Simulation summary

Q: What does r2SCAN with HSE06 band edges give for a P atom occupying an O lattice site in baddeleyite-type HfO2 (4e Wyckoff site, (x, y, z) = (0.43, 0.17, 0.66)) (remark: further charges may be stable)?
A: The E_ZPL (hole capture, initial charge -1) is 3.23 eV, the mean phonon energy E_ph for capture of a hole by the -1 charge state is 55 meV and the emission peak energy for radiative hole capture in charge state -1 is 2.24 eV.

Q: What does r2SCAN+rVV10 with HSE06 band edges give for Br on Te's site in monoclinic GaTe [C2/m] (site 4i at 0.04 0 0.33)?
A: The E_ZPL (hole capture, initial charge -1) is 0.85 eV, the d_FC (hole capture, initial charge state -1) is 0.63 eV, the mean phonon energy E_ph for capture of a hole by the -1 charge state is 8 meV, the Huang–Rhys factor (lower bound) for hole capture in the -1 charge state is 76.0 and the crossing-point barrier for nonradiative multiphonon hole capture by the center in charge state -1 is 0.02 eV.

Q: What does hybrid DFT (HSE06) give for an As atom occupying a Se lattice site in wurtzite CdSe [P63mc]?
A: The zero-phonon line (ZPL) for electron capture at q = 0 is 0.93 eV, the reorganisation energy λ for electron capture by a centre of charge 0 is 0.34 eV, the mean energy of the phonons coupled to electron capture by a center of charge 0 is 19 meV, the lower-bound Huang-Rhys factor for capture of an electron by the defect with charge 0 is 17.5, the classical electron capture barrier for charge state 0 is 0.26 eV and the emission peak energy for radiative electron capture in charge state 0 is 0.59 eV.

Task: estimate the r2SCAN with HSE06 band edges result for a S atom occupying an O lattice site in CaH2P2O7 [C2/c] (4e Wyckoff site, (x, y, z) = (0, 0.53, 0.25)) (remark: further charges may be stable).
Answer: zero-phonon line (ZPL) for electron capture at q = +1 6.41 eV, reorganisation energy λ for electron capture by a centre of charge +1 1.20 eV, mean energy of the phonons coupled to electron capture by a center of charge +1 100 meV, lower-bound Huang-Rhys factor for capture of an electron by the defect with charge +1 12.0, classical electron capture barrier for charge state +1 5.63 eV and emission peak energy for radiative electron capture in charge state +1 5.20 eV

Q: What does r2SCAN with HSE06 band edges give for an O vacancy defect in scheelite YNbO4 (remark: further charges may be stable)?
A: The E_ZPL (hole capture, initial charge +1) is 3.24 eV, the d_FC (hole capture, initial charge state +1) is 1.21 eV, the mean phonon energy E_ph for capture of a hole by the +1 charge state is 52 meV, the Huang–Rhys factor (lower bound) for hole capture in the +1 charge state is 23.3, the crossing-point barrier for nonradiative multiphonon hole capture by the center in charge state +1 is 0.84 eV and the emission peak energy for radiative hole capture in charge state +1 is 2.02 eV.

Q: What does r2SCAN with HSE06 band edges give for Pt vacancy in Na2PtH6 [Fm-3m]?
A: The E_ZPL (hole capture, initial charge +1) is 3.41 eV, the d_FC (hole capture, initial charge state +1) is 1.05 eV and the emission peak energy for radiative hole capture in charge state +1 is 2.36 eV.

Q: What does r2SCAN+rVV10 with HSE06 band edges give for O on P's site in BaCaMgSbP [Cmc21]?
A: The E_ZPL (hole capture, initial charge 0) is 0.91 eV, the d_FC (hole capture, initial charge state 0) is 0.51 eV, the mean phonon energy E_ph for capture of a hole by the 0 charge state is 26 meV and the crossing-point barrier for nonradiative multiphonon hole capture by the center in charge state 0 is 0.08 eV.

Task: estimate the r2SCAN+rVV10 with HSE06 band edges result for a Mo vacancy defect in bulk Janus 2H-MoSeS.
Answer: E_ZPL (hole capture, initial charge -2) 0.93 eV, d_FC (hole capture, initial charge state -2) 0.08 eV, mean phonon energy E_ph for capture of a hole by the -2 charge state 21 meV, Huang–Rhys factor (lower bound) for hole capture in the -2 charge state 3.9, crossing-point barrier for nonradiative multiphonon hole capture by the center in charge state -2 2.25 eV and emission peak energy for radiative hole capture in charge state -2 0.85 eV

Task: estimate the r2SCAN with HSE06 band edges result for interstitial C in wurtzite SiC.
Answer: zero-phonon line (ZPL) for electron capture at q = +1 1.68 eV, reorganisation energy λ for electron capture by a centre of charge +1 0.44 eV, mean energy of the phonons coupled to electron capture by a center of charge +1 117 meV, lower-bound Huang-Rhys factor for capture of an electron by the defect with charge +1 3.7, classical electron capture barrier for charge state +1 0.89 eV and emission peak energy for radiative electron capture in charge state +1 1.25 eV

Task: estimate the r2SCAN+rVV10 with HSE06 band edges result for a Ni atom occupying a Sn lattice site in SnS2 [R-3m] (6c (0, 0, 0.44)) (remark: further charges may be stable).
Answer: E_ZPL (hole capture, initial charge -1) 1.73 eV, d_FC (hole capture, initial charge state -1) 0.43 eV, mean phonon energy E_ph for capture of a hole by the -1 charge state 25 meV, Huang–Rhys factor (lower bound) for hole capture in the -1 charge state 17.5, crossing-point barrier for nonradiative multiphonon hole capture by the center in charge state -1 0.98 eV and emission peak energy for radiative hole capture in charge state -1 1.30 eV

Q: What does r2SCAN with HSE06 band edges give for a Tm atom occupying a Ta lattice site in alumotantite (AlTaO4) (remark: further charges may be stable)?
A: The zero-phonon line (ZPL) for electron capture at q = -1 is 3.52 eV, the reorganisation energy λ for electron capture by a centre of charge -1 is 1.18 eV, the mean energy of the phonons coupled to electron capture by a center of charge -1 is 67 meV, the lower-bound Huang-Rhys factor for capture of an electron by the defect with charge -1 is 17.7, the classical electron capture barrier for charge state -1 is 1.15 eV and the emission peak energy for radiative electron capture in charge state -1 is 2.34 eV.

Q: What does r2SCAN+rVV10 with HSE06 band edges give for a Te vacancy defect in Ag2GaAlTe4 [I-4]?
A: The zero-phonon line (ZPL) for electron capture at q = +2 is 0.95 eV, the reorganisation energy λ for electron capture by a centre of charge +2 is 0.63 eV, the mean energy of the phonons coupled to electron capture by a center of charge +2 is 9 meV, the lower-bound Huang-Rhys factor for capture of an electron by the defect with charge +2 is 71.3 and the classical electron capture barrier for charge state +2 is 0.04 eV.

Task: estimate the r2SCAN+rVV10 with HSE06 band edges result for a Ce atom occupying an In lattice site in In7AlAs8 [F-43m] (Wyckoff site 4a, x = 0, y = 0, z = 0).
Answer: zero-phonon line (ZPL) for electron capture at q = +1 0.52 eV, reorganisation energy λ for electron capture by a centre of charge +1 0.19 eV, mean energy of the phonons coupled to electron capture by a center of charge +1 13 meV, lower-bound Huang-Rhys factor for capture of an electron by the defect with charge +1 14.5, classical electron capture barrier for charge state +1 0.14 eV and emission peak energy for radiative electron capture in charge state +1 0.33 eV

Task: estimate the r2SCAN with HSE06 band edges result for O on F's site in TmMoO4F [C2/m].
Answer: E_ZPL (hole capture, initial charge -1) 2.93 eV, d_FC (hole capture, initial charge state -1) 1.45 eV, mean phonon energy E_ph for capture of a hole by the -1 charge state 40 meV, Huang–Rhys factor (lower bound) for hole capture in the -1 charge state 35.9, crossing-point barrier for nonradiative multiphonon hole capture by the center in charge state -1 0.38 eV and emission peak energy for radiative hole capture in charge state -1 1.48 eV

Task: estimate the r2SCAN with HSE06 band edges result for a F atom occupying an O lattice site in Bi2P4O13 [C2/c] (Wyckoff position 8f (0.11, 0.49, 0.39)) (remark: further charges may be stable).
Answer: E_ZPL (hole capture, initial charge -1) 3.66 eV and d_FC (hole capture, initial charge state -1) 2.86 eV

Task: estimate the r2SCAN+rVV10 with HSE06 band edges result for a Ta atom occupying a Zr lattice site in 1T-ZrS2.
Answer: E_ZPL (hole capture, initial charge 0) 1.38 eV, d_FC (hole capture, initial charge state 0) 0.19 eV, emission peak energy for radiative hole capture in charge state 0 1.18 eV and 300 K emission peak width (FWHM) for capture of a VBM hole by the 0 charge state 0.24 eV

Task: estimate the r2SCAN with HSE06 band edges result for a H interstitial defect in CaAgScS3 [P21/m].
Answer: zero-phonon line (ZPL) for electron capture at q = 0 0.79 eV, reorganisation energy λ for electron capture by a centre of charge 0 0.46 eV, mean energy of the phonons coupled to electron capture by a center of charge 0 48 meV and classical electron capture barrier for charge state 0 0.06 eV

Task: estimate the r2SCAN with HSE06 band edges result for Ga on Y's site in cubic Y2O3 [Ia-3] (site 8a at 0 0 0).
Answer: E_ZPL (hole capture, initial charge -2) 4.19 eV, d_FC (hole capture, initial charge state -2) 1.38 eV, mean phonon energy E_ph for capture of a hole by the -2 charge state 42 meV, Huang–Rhys factor (lower bound) for hole capture in the -2 charge state 32.5, crossing-point barrier for nonradiative multiphonon hole capture by the center in charge state -2 1.42 eV and emission peak energy for radiative hole capture in charge state -2 2.80 eV

Task: estimate the r2SCAN+rVV10 with HSE06 band edges result for an O atom occupying a Se lattice site in BaSe3 [P-421m] (4e Wyckoff site, (x, y, z) = (0.19, 0.69, 0.48)).
Answer: E_ZPL (hole capture, initial charge -2) 1.43 eV, d_FC (hole capture, initial charge state -2) 0.71 eV, mean phonon energy E_ph for capture of a hole by the -2 charge state 19 meV, Huang–Rhys factor (lower bound) for hole capture in the -2 charge state 38.4, crossing-point barrier for nonradiative multiphonon hole capture by the center in charge state -2 0.18 eV and emission peak energy for radiative hole capture in charge state -2 0.71 eV

Task: estimate the r2SCAN+rVV10 with HSE06 band edges result for a Ga vacancy defect in GaSe [C2/m] (Wyckoff position 4i (0.25, 0, 0.7)) (remark: further charges may be stable).
Answer: zero-phonon line (ZPL) for electron capture at q = +1 1.64 eV and reorganisation energy λ for electron capture by a centre of charge +1 1.72 eV

Task: estimate the r2SCAN with HSE06 band edges result for a S-on-Cd antisite defect in hawleyite (CdS) (remark: further charges may be stable).
Answer: zero-phonon line (ZPL) for electron capture at q = +1 1.27 eV, reorganisation energy λ for electron capture by a centre of charge +1 0.53 eV, mean energy of the phonons coupled to electron capture by a center of charge +1 19 meV, classical electron capture barrier for charge state +1 0.26 eV, emission peak energy for radiative electron capture in charge state +1 0.74 eV and luminescence band width at room temperature for capture of an electron by the defect with charge +1 0.40 eV

Q: What does r2SCAN with HSE06 band edges give for a La-on-Ca antisite defect in Ca2LaNbO6 [Pc] (Wyckoff site 2a, x = 0, y = 0.19, z = 0) (remark: further charges may be stable)?
A: The E_ZPL (hole capture, initial charge 0) is 4.22 eV, the d_FC (hole capture, initial charge state 0) is 0.94 eV, the mean phonon energy E_ph for capture of a hole by the 0 charge state is 71 meV, the Huang–Rhys factor (lower bound) for hole capture in the 0 charge state is 13.2, the crossing-point barrier for nonradiative multiphonon hole capture by the center in charge state 0 is 2.87 eV and the emission peak energy for radiative hole capture in charge state 0 is 3.28 eV.

Task: estimate the r2SCAN with HSE06 band edges result for a S atom occupying an O lattice site in o-P2O5 (Wyck. 16b, frac. coords. 0.08 0.31 0.02) (remark: further charges may be stable).
Answer: zero-phonon line (ZPL) for electron capture at q = +1 5.75 eV, mean energy of the phonons coupled to electron capture by a center of charge +1 75 meV and emission peak energy for radiative electron capture in charge state +1 4.06 eV

Q: What does r2SCAN+rVV10 with HSE06 band edges give for a Si atom occupying a Sb lattice site in BaSb2F12 [P-1] (remark: further charges may be stable)?
A: The zero-phonon line (ZPL) for electron capture at q = 0 is 3.08 eV, the reorganisation energy λ for electron capture by a centre of charge 0 is 2.24 eV, the mean energy of the phonons coupled to electron capture by a center of charge 0 is 67 meV, the lower-bound Huang-Rhys factor for capture of an electron by the defect with charge 0 is 33.3 and the classical electron capture barrier for charge state 0 is 0.08 eV.

Task: estimate the r2SCAN with HSE06 band edges result for a Sr vacancy defect in SrMgZnF6 [P-31c] (remark: further charges may be stable).
Answer: zero-phonon line (ZPL) for electron capture at q = -1 4.86 eV, reorganisation energy λ for electron capture by a centre of charge -1 1.69 eV, mean energy of the phonons coupled to electron capture by a center of charge -1 62 meV, lower-bound Huang-Rhys factor for capture of an electron by the defect with charge -1 27.3, classical electron capture barrier for charge state -1 1.48 eV and emission peak energy for radiative electron capture in charge state -1 3.17 eV

Task: estimate the r2SCAN+rVV10 with HSE06 band edges result for a C atom occupying an O lattice site in SnHPO4 [P21/c] (4e Wyckoff site, (x, y, z) = (0.49, 0.08, 0.77)) (remark: further charges may be stable).
Answer: zero-phonon line (ZPL) for electron capture at q = -1 2.53 eV, reorganisation energy λ for electron capture by a centre of charge -1 1.18 eV, mean energy of the phonons coupled to electron capture by a center of charge -1 76 meV, classical electron capture barrier for charge state -1 0.39 eV, emission peak energy for radiative electron capture in charge state -1 1.35 eV and luminescence band width at room temperature for capture of an electron by the defect with charge -1 0.74 eV

Q: What does r2SCAN+rVV10 with HSE06 band edges give for a S vacancy defect in Ag3TaS4 [P-43m]?
A: The E_ZPL (hole capture, initial charge -1) is 2.56 eV, the d_FC (hole capture, initial charge state -1) is 0.24 eV, the mean phonon energy E_ph for capture of a hole by the -1 charge state is 26 meV, the emission peak energy for radiative hole capture in charge state -1 is 2.32 eV and the 300 K emission peak width (FWHM) for capture of a VBM hole by the -1 charge state is 0.28 eV.

Task: estimate the r2SCAN with HSE06 band edges result for a Sb atom occupying a Sn lattice site in kesterite-type Cu2ZnSnSe4.
Answer: E_ZPL (hole capture, initial charge 0) 0.50 eV, d_FC (hole capture, initial charge state 0) 0.08 eV, emission peak energy for radiative hole capture in charge state 0 0.42 eV and 300 K emission peak width (FWHM) for capture of a VBM hole by the 0 charge state 0.15 eV

Q: What does r2SCAN with HSE06 band edges give for Zn vacancy in ZnIn2SnP4 [I-42m] (remark: further charges may be stable)?
A: The zero-phonon line (ZPL) for electron capture at q = +2 is 0.94 eV, the reorganisation energy λ for electron capture by a centre of charge +2 is 0.29 eV, the mean energy of the phonons coupled to electron capture by a center of charge +2 is 13 meV, the lower-bound Huang-Rhys factor for capture of an electron by the defect with charge +2 is 21.6, the classical electron capture barrier for charge state +2 is 0.36 eV and the emission peak energy for radiative electron capture in charge state +2 is 0.65 eV.

Q: What does r2SCAN with HSE06 band edges give for a Be atom occupying a B lattice site in PrBO3 [Pnma]?
A: The zero-phonon line (ZPL) for electron capture at q = 0 is 5.01 eV, the reorganisation energy λ for electron capture by a centre of charge 0 is 1.49 eV, the mean energy of the phonons coupled to electron capture by a center of charge 0 is 64 meV, the lower-bound Huang-Rhys factor for capture of an electron by the defect with charge 0 is 23.2, the classical electron capture barrier for charge state 0 is 2.08 eV and the emission peak energy for radiative electron capture in charge state 0 is 3.52 eV.

Q: What does r2SCAN with HSE06 band edges give for a F atom occupying an O lattice site in Tm3B5O12 [Pmna] (Wyck. 4h, x/a = 0, y/b = 0.24, z/c = 0.93)?
A: The E_ZPL (hole capture, initial charge -1) is 5.47 eV, the d_FC (hole capture, initial charge state -1) is 1.66 eV, the mean phonon energy E_ph for capture of a hole by the -1 charge state is 92 meV, the Huang–Rhys factor (lower bound) for hole capture in the -1 charge state is 18.1, the crossing-point barrier for nonradiative multiphonon hole capture by the center in charge state -1 is 2.19 eV and the emission peak energy for radiative hole capture in charge state -1 is 3.81 eV.

Q: What does r2SCAN with HSE06 band edges give for a Cl atom occupying an O lattice site in X2 phase Y2SiO5 (Wyckoff position 8f (0.09, 0.5, 0.14))?
A: The E_ZPL (hole capture, initial charge -1) is 4.32 eV, the d_FC (hole capture, initial charge state -1) is 1.55 eV, the mean phonon energy E_ph for capture of a hole by the -1 charge state is 63 meV, the Huang–Rhys factor (lower bound) for hole capture in the -1 charge state is 24.5, the crossing-point barrier for nonradiative multiphonon hole capture by the center in charge state -1 is 1.24 eV and the emission peak energy for radiative hole capture in charge state -1 is 2.77 eV.